HSE06 hybrid DFT predicts that BaCa$_3$O$_4$ (space group Cmmm, #65) (in the unit cell of BaSr$_3$O$_4$) has an avg. NN distance r$_{NN}$ of 2.586 angstrom and a mean Ca-site bond distance (CN = 6) of 2.602 angstrom.